Q: What does r2SCAN+U give for double perovskite La2CuIrO6 in P-1?
A: The spin polarization of the current is -100 %.

Q: What does r2SCAN+rVV10 give for rhombohedral potassium cerium titanium selenide (K<sub>3</sub>Ce<sub>3</sub>TiSe<sub>8</sub>) in R-3m, #166?
A: The spin polarization of the current is 95 %.